| Compound | Symmetry | Functional | G0W0 Fermi surface complexity factor for holes | Single-shot GW effective mass of holes in the lightest direction [m_0] | G0W0 hole effective mass along the heaviest direction [m_0] | Assured Fermi surface complexity factor for holes from G0W0 | Assured DOS mass md* for holes from G₀W₀ [m_0] |
|---|---|---|---|---|---|---|---|
| LuBi3O6 | R-3 | G0W0@r2SCAN | 2.6 | 4.51 | 10.96 | 2.0 | 6.84 |
| Ga3AlP4 | I-42m | G0W0@r2SCAN | 2.3 | 0.55 | 0.57 | 2.3 | 0.97 |